Simulation summary

- RuS3Cl8 (P-1): r2SCAN+rVV10 electron mass (at 15° from [111]) 1.4 m_e, electron mass (at 12° from [1−10]) 5.5 m_e, electron mass (at 14° from [11−1]) 11 m_e
- KRe2O4F7 (P2/c): r2SCAN+rVV10 electron mass (along b) 3.6 m_e, electron mass (at 3° from a) 5.4 m_e, electron mass (at 3° from the normal to the ab plane) 48 m_e
- Tl2CdGeBr6 (R3): r2SCAN+rVV10 electron mass (in the ab plane) 0.38 m_e, electron mass (along c) 0.36 m_e
- LaBiO2S (P21/m): r2SCAN meta-GGA electron mass (along b) 0.65 m_e, electron mass (at 4° from [10−1]) 0.71 m_e, electron mass (at 14° from [101]) 4.3 m_e
- K2ZnO2 (Ibam): r2SCAN meta-GGA electron mass (along c) 0.36 m_e, electron mass (along a) 0.39 m_e, electron mass (along b) 0.45 m_e
- AgICl2 (C2/m): r2SCAN+rVV10 electron mass (at 20° from the normal to the ab plane) 0.25 m_e, electron mass (along b) 0.96 m_e, electron mass (at 20° from a) 3.2 m_e
- Ba2TaO5 (Pnma): r2SCAN meta-GGA electron mass (along b) 2.7 m_e, electron mass (along c) 7.0 m_e, electron mass (along a) 12 m_e
- C8H14CaCl2N6O4 (P-1): r2SCAN+rVV10 electron mass (at 6° from b) 13 m_e, electron mass (at 2° from c) 30 m_e
- Ag2UBr6 (R-3): r2SCAN+U electron mass (in the ab plane) 11 m_e, electron mass (along c) 46 m_e
- NaPuMoO4(SO4) (I-4): r2SCAN meta-GGA electron mass (in the ab plane) 4.2 m_e, electron mass (along c) 3.4 m_e
- C20H18N2O6 (P-1): r2SCAN+rVV10 electron mass (at 14° from a) 1.4 m_e, electron mass (at 19° from b) 2.6 m_e, electron mass (at 6° from the normal to the ab plane) 15 m_e
- CsLiRhF6 (P312): r2SCAN meta-GGA electron mass (along c) 27 m_e
- Cs2KReO4 (I-4): r2SCAN meta-GGA electron mass (in the ab plane) 1.2 m_e, electron mass (along c) 1.8 m_e
- C5H13NO7 (P2_1): r2SCAN+rVV10 electron mass (at 4° from c) 3.6 m_e, electron mass (along b) 5.5 m_e, electron mass (at 4° from the normal to the bc plane) 12 m_e
- CsLiIn2Cl8 (R-3): r2SCAN+rVV10 electron mass (in the ab plane) 0.60 m_e, electron mass (along c) 0.72 m_e
- CsGd2CuSeS3 (Cmcm): r2SCAN+rVV10 electron mass (along a) 0.33 m_e, electron mass (along b) 0.99 m_e, electron mass (along c) 2.0 m_e
- C12H11FeNO5S (P-1): r2SCAN+rVV10 electron mass (at 23° from the normal to the ac plane) 5.4 m_e, electron mass (at 12° from [01−1]) 11 m_e
- SnF4 (I4_1/amd): r2SCAN meta-GGA electron mass (in the ab plane) 0.43 m_e, electron mass (along c) 0.66 m_e
- BaV2O5(SeO3) (Pnma): r2SCAN meta-GGA electron mass (along b) 0.95 m_e, electron mass (along a) 15 m_e, electron mass (along c) 20 m_e
- C10H10BaO8S2 (C2/c): r2SCAN+rVV10 electron mass (along b) 1.3 m_e, electron mass (at 2° from c) 48 m_e
- CuIn3Sb2Te2 (P-4m2): r2SCAN+rVV10 electron mass (in the ab plane) 0.030 m_e, electron mass (along c) 0.029 m_e
- RaThP2 (R-3m): r2SCAN+rVV10 electron mass (in the ab plane) 0.32 m_e, electron mass (along c) 0.27 m_e
- Rb3Nd2YO6 (C2/m): r2SCAN meta-GGA electron mass (at 12° from [101]) 0.61 m_e, electron mass (along b) 0.62 m_e, electron mass (at 6° from [10−1]) 0.65 m_e
- GdIrBr6 (C2): r2SCAN+rVV10 electron mass (at 6° from [101]) 0.98 m_e, electron mass (along b) 4.0 m_e, electron mass (at 7° from [10−1]) 16 m_e